Calculated properties

Compound  Space group  Theory  Result
PdAuZn  Cm, No. 8  r2SCAN  mean Bader basin volume V_Bader of Pd 16.3 Å³; mean Bader basin volume V_Bader of Au 18.2 Å³; mean Bader basin volume V_Bader of Zn 11.4 Å³
La2PdCu2  C2/m, No. 12  r2SCAN  mean Bader basin volume V_Bader of La 24.2 Å³; mean Bader basin volume V_Bader of Pd 24.3 Å³; mean Bader basin volume V_Bader of Cu 21.6 Å³
PuOs3B2  P6/mmm, No. 191  r2SCAN  mean Bader basin volume V_Bader of Pu 17.6 Å³; mean Bader basin volume V_Bader of Os 16.0 Å³; mean Bader basin volume V_Bader of B 7.1 Å³
C20H18N8NiS4  P-1  r2SCAN+rVV10  mean Bader basin volume V_Bader of Ni 13.3 Å³; mean Bader basin volume V_Bader of C 10.2 Å³; mean Bader basin volume V_Bader of N 17.6 Å³; mean Bader basin volume V_Bader of H 5.6 Å³; mean Bader basin volume V_Bader of S 26.7 Å³
Tl2MgCl3F  Immm, No. 71  r2SCAN+rVV10  mean Bader basin volume V_Bader of Tl 29.3 Å³; mean Bader basin volume V_Bader of Mg 5.2 Å³; mean Bader basin volume V_Bader of Cl 28.5 Å³; mean Bader basin volume V_Bader of F 15.5 Å³
NaAcPdO3  Immm  r2SCAN  mean Bader basin volume V_Bader of Na 8.0 Å³; mean Bader basin volume V_Bader of Pd 15.9 Å³; mean Bader basin volume V_Bader of Ac 20.7 Å³; mean Bader basin volume V_Bader of O 13.2 Å³
Bi14O20(SO4)  Cm  r2SCAN  mean Bader basin volume V_Bader of Bi 20.5 Å³; mean Bader basin volume V_Bader of S 3.6 Å³; mean Bader basin volume V_Bader of O 15.2 Å³
Tl2AgYBr6  P21/c  r2SCAN+rVV10  mean Bader basin volume V_Bader of Tl 31.1 Å³; mean Bader basin volume V_Bader of Ag 19.8 Å³; mean Bader basin volume V_Bader of Y 14.7 Å³; mean Bader basin volume V_Bader of Br 36.2 Å³
Hf2TiNi4Sb4  I-42m, No. 121  r2SCAN  mean Bader basin volume V_Bader of Hf 14.2 Å³; mean Bader basin volume V_Bader of Ti 11.1 Å³; mean Bader basin volume V_Bader of Ni 16.2 Å³; mean Bader basin volume V_Bader of Sb 27.0 Å³
C6H5Cl3KNO5Ru  P-1, No. 2  r2SCAN+rVV10  mean Bader basin volume V_Bader of K 19.4 Å³; mean Bader basin volume V_Bader of Ru 12.1 Å³; mean Bader basin volume V_Bader of C 8.9 Å³; mean Bader basin volume V_Bader of O 15.2 Å³; mean Bader basin volume V_Bader of N 11.8 Å³; mean Bader basin volume V_Bader of H 5.2 Å³
Zr18Co5Sn4  Pm, No. 6  r2SCAN  mean Bader basin volume V_Bader of Zr 18.1 Å³; mean Bader basin volume V_Bader of Co 22.0 Å³; mean Bader basin volume V_Bader of Sn 30.3 Å³
orthorhombic perovskite SrRhO3  -  r2SCAN  mean Bader basin volume V_Bader of Sr 15.0 Å³; mean Bader basin volume V_Bader of Rh 10.8 Å³; mean Bader basin volume V_Bader of O 11.6 Å³
Cs2TlInCl6  Fm-3m, No. 225  r2SCAN+rVV10  mean Bader basin volume V_Bader of Cs 41.9 Å³; mean Bader basin volume V_Bader of Tl 27.9 Å³; mean Bader basin volume V_Bader of In 13.4 Å³; mean Bader basin volume V_Bader of Cl 34.0 Å³
La3Cu3Ag  C2/m, No. 12  r2SCAN  mean Bader basin volume V_Bader of La 25.8 Å³; mean Bader basin volume V_Bader of Cu 22.2 Å³; mean Bader basin volume V_Bader of Ag 23.5 Å³
SrCu2Ga3  Cmcm, No. 63  r2SCAN  mean Bader basin volume V_Bader of Sr 19.5 Å³; mean Bader basin volume V_Bader of Cu 15.2 Å³; mean Bader basin volume V_Bader of Ga 19.1 Å³
YPd7  Fm-3m, No. 225  r2SCAN  mean Bader basin volume V_Bader of Y 12.6 Å³; mean Bader basin volume V_Bader of Pd 16.4 Å³
Cs3BP2  C2/c, No. 15  r2SCAN+rVV10  mean Bader basin volume V_Bader of Cs 39.5 Å³; mean Bader basin volume V_Bader of B 17.9 Å³; mean Bader basin volume V_Bader of P 39.0 Å³
ScCoPtIn  F-43m, No. 216  r2SCAN  mean Bader basin volume V_Bader of Sc 10.1 Å³; mean Bader basin volume V_Bader of Co 15.3 Å³; mean Bader basin volume V_Bader of Pt 24.0 Å³; mean Bader basin volume V_Bader of In 16.9 Å³
Al2SnSe4  Cccm  r2SCAN+rVV10  mean Bader basin volume V_Bader of Al 6.0 Å³; mean Bader basin volume V_Bader of Sn 24.7 Å³; mean Bader basin volume V_Bader of Se 34.8 Å³
Sr3Al3Ge2SbO14  P321, No. 150  r2SCAN  mean Bader basin volume V_Bader of Sr 17.1 Å³; mean Bader basin volume V_Bader of Al 3.5 Å³; mean Bader basin volume V_Bader of Ge 8.0 Å³; mean Bader basin volume V_Bader of Sb 8.7 Å³; mean Bader basin volume V_Bader of O 15.4 Å³
Ag2MnInSe4  I-4  r2SCAN+rVV10  mean Bader basin volume V_Bader of Ag 23.0 Å³; mean Bader basin volume V_Bader of Mn 14.6 Å³; mean Bader basin volume V_Bader of In 20.9 Å³; mean Bader basin volume V_Bader of Se 31.7 Å³
BaPtP2  P2/m, No. 10  r2SCAN  mean Bader basin volume V_Bader of Ba 26.4 Å³; mean Bader basin volume V_Bader of Pt 24.0 Å³; mean Bader basin volume V_Bader of P 21.7 Å³
Ag2Au4Zn5  C2/m  r2SCAN  mean Bader basin volume V_Bader of Ag 17.6 Å³; mean Bader basin volume V_Bader of Au 21.3 Å³; mean Bader basin volume V_Bader of Zn 12.6 Å³
K2UTe2Se  C2/m, No. 12  r2SCAN+rVV10  mean Bader basin volume V_Bader of K 22.1 Å³; mean Bader basin volume V_Bader of U 22.7 Å³; mean Bader basin volume V_Bader of Te 50.4 Å³; mean Bader basin volume V_Bader of Se 40.9 Å³
MnFeRhAl  P-4m2  r2SCAN  mean Bader basin volume V_Bader of Mn 10.9 Å³; mean Bader basin volume V_Bader of Fe 13.9 Å³; mean Bader basin volume V_Bader of Rh 21.2 Å³; mean Bader basin volume V_Bader of Al 6.7 Å³
Mn2Fe3Cr(PO4)6  P1, No. 1  r2SCAN+U  mean Bader basin volume V_Bader of Mn 10.2 Å³; mean Bader basin volume V_Bader of Fe 7.5 Å³; mean Bader basin volume V_Bader of Cr 6.8 Å³; mean Bader basin volume V_Bader of P 2.8 Å³; mean Bader basin volume V_Bader of O 15.1 Å³
RhS2O6F2  P-1, No. 2  r2SCAN+rVV10  mean Bader basin volume V_Bader of Rh 14.5 Å³; mean Bader basin volume V_Bader of S 3.7 Å³; mean Bader basin volume V_Bader of O 14.7 Å³; mean Bader basin volume V_Bader of F 14.7 Å³
CoSeI  Pmmn, No. 59  r2SCAN+rVV10  mean Bader basin volume V_Bader of Co 10.8 Å³; mean Bader basin volume V_Bader of Se 21.8 Å³; mean Bader basin volume V_Bader of I 39.2 Å³
inverse spinel Zn2SnO4  Imma, No. 74  r2SCAN  mean Bader basin volume V_Bader of Zn 9.9 Å³; mean Bader basin volume V_Bader of Sn 9.8 Å³; mean Bader basin volume V_Bader of O 12.8 Å³
SrZnOSe  P212121  r2SCAN  mean Bader basin volume V_Bader of Sr 18.4 Å³; mean Bader basin volume V_Bader of Zn 12.4 Å³; mean Bader basin volume V_Bader of O 15.5 Å³; mean Bader basin volume V_Bader of Se 34.8 Å³
Föppl-structure Li2O2  -  r2SCAN  mean Bader basin volume V_Bader of Li 2.8 Å³; mean Bader basin volume V_Bader of O 13.1 Å³
CuGeAs2  I-42d, No. 122  r2SCAN  mean Bader basin volume V_Bader of Cu 15.5 Å³; mean Bader basin volume V_Bader of Ge 19.5 Å³; mean Bader basin volume V_Bader of As 25.0 Å³